DFT results

Within r2SCAN+U, U3LiO8 (Amm2, No. 38) is found to have a C_V at 50 K of 42 J/(mol K), a C_V at 100 K of 113 J/(mol K), a C_V at 200 K of 205 J/(mol K), a C_V at 298 K of 245 J/(mol K), a C_V at 600 K of 283 J/(mol K) and a C_V at 1000 K of 293 J/(mol K).

Al20V2Er (Fd-3m, No. 227) was studied in r²SCAN, where its C_V at 50 K equals 76 J/(mol K), its C_V at 100 K equals 251 J/(mol K), its C_V at 200 K equals 442 J/(mol K), its C_V at 298 K equals 506 J/(mol K), its C_V at 600 K equals 557 J/(mol K) and its C_V at 1000 K equals 568 J/(mol K).

Rb3I2Cl (P-3m1, No. 164) was studied in r2SCAN+rVV10, where its C_V at 50 K equals 104.4 J/(mol K), its C_V at 100 K equals 135.6 J/(mol K), its C_V at 200 K equals 145.8 J/(mol K), its C_V at 298 K equals 148.2 J/(mol K), its C_V at 600 K equals 149.4 J/(mol K) and its C_V at 1000 K equals 149.4 J/(mol K).

Within r²SCAN, RhSr2O4 (I41/acd, No. 142) is found to have a C_V at 50 K of 30.1 J/(mol K), a C_V at 100 K of 72.8 J/(mol K), a C_V at 200 K of 123.9 J/(mol K), a C_V at 298 K of 146.3 J/(mol K), a C_V at 600 K of 165.9 J/(mol K) and a C_V at 1000 K of 171.5 J/(mol K).